Calculated properties

* monoclinic K2NpSe4Y (space group No. 10), neptunium-237 Mössbauer spectra: r²SCAN+rVV10 δ(Np) relative to NpAl2 23 mm/s
* monoclinic Fr2Np2O7 (space group No. 12), neptunium-237 Mössbauer spectra: DFT (r2SCAN) δ(Np) relative to NpAl2 -52 mm/s
* orthorhombic Br4CsNp (space group No. 63), neptunium-237 Mössbauer spectra: DFT (r2SCAN) δ(Np) relative to NpAl2 30 mm/s
* tetragonal AuNp2Sb4 (space group No. 115), neptunium-237 Mössbauer spectra: r²SCAN+rVV10 δ(Np) relative to NpAl2 22 mm/s